Calculated properties

- D8m Cr$_{5}$Si$_{3}$: r2SCAN+D3 (remark: in its own antiferromagnetic order) magnetic moment 0.00 μB per formula unit
- Mo$_{2}$S$_{3}$ in P2$_{1}$/m, no. 11: vdW-DF2 magnetic moment 0.00 μB per formula unit
- Ni$_{4}$Pd$_{3}$Pt in I4/mmm, no. 139: vdW-DF-cx magnetic moment 4.23 μB per formula unit
- GaNb$_{3}$HfC$_{3}$ in P3m1, no. 156: DFT (PBEsol) magnetic moment 0.00 μB per formula unit